* RuGe in Pm-3m: LDA (remark: doubtful: differences from other cells or methods may come from unequal k-meshes, smearings or other settings) isotropically averaged linear thermal expansion coefficient (TEC) at 300 K 8.922 10⁻⁶/K, Grüneisen γ(300 K) 2.314
* stannite copper zinc germanium sulfide in I-42m, uniaxial [001] strain of +2.4%, laterally clamped: PBEsol calculated minimum vertical band gap 0.309 eV; vs expt.: unstrained Cu2ZnGeS4 (stannite, I-42m): band gap 2.25 eV (300 K, direct)
* Hf3TiCu2 in P4mm: r2SCAN closest Ti–Cu contact distance 2.66 Å, closest Hf–Cu contact distance 2.82 Å
* Zn2InGa2 in I4/mmm, (112)-oriented surface, terminated by Zn over InGa2: r2SCAN surface energy 0.59 J/m^2
* Ba4SrFe5O15 in P4/mmm: r2SCAN+U electronic DOS at the Fermi energy 0.16 per eV per atom
* PdSi(011) (Pnma) grown on NaI(100) (Fm-3m): r2SCAN+rVV10 shortest nearest-neighbour distance across the interface 2.84 Å, interfacial dipole 1.06 eV
* BaRu2Si2 in Fddd: r2SCAN unscreened Drude plasma energy 2.11 eV, lowest unscreened intraband plasma energy over electric-field directions 1.56 eV, energy of the lowest-lying plasmon 12.55 eV, solar absorptance at zero transmittance 53 %, luminous transmittance T_lum for a 10 nm thin film 27 %, spectral width of the indefinite-permittivity range 0.00 eV
* LaPd4Si12 in Im-3: r2SCAN absorption cross section per unit volume of a small sphere in water from 400 to 700 nm 12 μm²/μm³, absorption cross section per unit volume of a small sphere in water from 700 to 1350 nm 5.6 μm²/μm³
* rhombohedral BiAlO3 in R3c: r2SCAN conduction band edge slope dE_c/dT at 300 K with fixed lattice parameters -0.17 meV/K, CBM ZPR (fixed lattice) -142 meV, fixed-lattice ΔE_CBM(300 K) -166 meV
* Tm5Ru2 in C2/c: r2SCAN unscreened Drude plasma energy 2.00 eV, lowest unscreened intraband plasma energy over electric-field directions 1.67 eV, energy of the lowest-lying plasmon 12.84 eV, solar absorptance at zero transmittance 44 %, luminous transmittance T_lum for a 10 nm thin film 22 %, spectral width of the indefinite-permittivity range 0.00 eV
* Ba2TmInSe5 in Cmc21: r2SCAN+rVV10 shifted to the HSE06 gap long-wavelength index of refraction 2.47, optical dielectric constant 6.09, 589 nm refractive index 2.70, Δn (long-wavelength limit) 0.064, optical birefringence at 589 nm 0.061, absorption threshold for vertical transitions at α = 1 μm⁻¹ 2.20 eV
* Rh2Pd3 in I4/mmm: r2SCAN lowest q = 0 optical phonon frequency ν_opt (minus sign if imaginary) 88.40 1/cm
* KSmP4O12 in C2/c, evaluated at temperature T = 300 K: r2SCAN κL along a in a single 100 nm grain 1.2 W m-1 K-1, lattice contribution to the thermal conductivity along b within one grain of size 100 nm 1.0 W m-1 K-1, intragranular κ_lat along the c axis (grain size 100 nm) 1.0 W m-1 K-1
* Sr3Ni4In4 in I-43m: r2SCAN real permittivity ε′ at 633 nm -3.2, Im(ε) at 633 nm 15
* AgZnVO4 in I-4, Al on Zn's site, in equilibrium with the phases into which the crystal would decompose: r2SCAN with HSE06 band edges (remark: further charges may be stable) defect formation energy with EF halfway between the VBM and CBM 0.92 eV
* Zn2Mn3O8 in P4332: r2SCAN calculated band gap Eg 2.07 eV
* wurtz-stannite Ag2CdSiS4, (010)-plane biaxial strain: +1.2%: r2SCAN+D3(BJ)+SOC strain-induced change in total energy 1.337 meV/atom, mean in-plane normal stress in the tension-positive convention 0.836 GPa
* SnSb4O12 in I4/mmm: r2SCAN energy above hull (E_hull) 96 meV/atom, cohesive energy Ec 4.20 eV per atom, ρ_calc 6.11 g/cm3, DFT+SOC formation energy -1.388 eV per atom
* LaMg5Ga3 in Cmcm: r2SCAN unscreened Drude plasma energy 3.40 eV, lowest unscreened intraband plasma energy over electric-field directions 2.79 eV, energy of the lowest-lying plasmon 12.15 eV, Q_LSP (−ε′/ε″) at 633 nm 0.27, solar absorptance at zero transmittance 35 %, luminous transmittance T_lum for a 10 nm thin film 18 %
* Rb2KTcO4 in I-4, at 5 GPa: r2SCAN (remark: without LO-TO splitting) ω_max(Γ) 827 1/cm
* CsSrFeF6 in Imma: r2SCAN + SOC MCA constant 0.0064 MJ/m³, magnetocrystalline energy 0.0064 meV per magnetic atom
* Y2MgAg3 in P-3m1: r2SCAN elastic tensor component C11 101 GPa, elastic tensor component C12 58.9 GPa, elastic tensor component C13 50.5 GPa, elastic tensor component C33 108 GPa, elastic tensor component C44 18.3 GPa, elastic tensor component C14 1.0 GPa
* ZnPbP2 in I-42d, (001)-plane biaxial strain: +2%: PBEsol (remark: without LO-TO splitting) ω_max(Γ) 324 1/cm
* RbSmSe2 in R-3m, hole-type charge carriers: r2SCAN + SOC maximum S²σ/τ at 300 K 4.1 ×10¹⁰ W/(m K² s), maximum S²σ/τ at 600 K 11 ×10¹⁰ W/(m K² s), maximum S²σ/τ at 900 K 22 ×10¹⁰ W/(m K² s)
* BiFe(AsO4)2 in I-4m2: r2SCAN+U average Bader volume per Bi atom 15.0 Å3, average Bader volume per Fe atom 8.5 Å3, average Bader volume per As atom 7.9 Å3, average Bader volume per O atom 14.1 Å3
* Na4PdU3N8 in C2/m: r2SCAN cell volume per atom 14.3 A^3/atom
* amorphous germanium-tellurium-selenium (26 at.% Ge, 9 at.% Te and 65 at.% Se): r2SCAN (remark: a learned potential made the glass) low-frequency dielectric constant 9.866
* RaTcO3 in P63/mmc: r2SCAN formation energy per atom -2.33 eV per atom
* Sr2Ag3 in Immm: r2SCAN occupation n_4d per Ag atom 9.9, Ag 4d-band center vs. EF (occupied states) -4.90 eV
* BaMgAsF in P4/nmm, evaluated at temperature T = 300 K: r2SCAN median group velocity of heat-carrying phonons along the direction of lowest thermal conductivity 2.1 km s⁻¹, median τ of heat-carrying phonons along the direction of lowest κ 48 ps
* Pd5AlSb in P4/mmm: r2SCAN product of resistivity and electron mean free path along the least favourable axis 21.4 ×10⁻¹⁶ Ω m²
* MnPd4CuNi3 in Fmm2: PBEsol largest atomic spin magnetic moment 3.413 μ_B, energy of mixing ΔE_mix (reference states: MnPd4Cu4 and MnPd4Ni4, both in space group I4/mmm) 10.59 meV/atom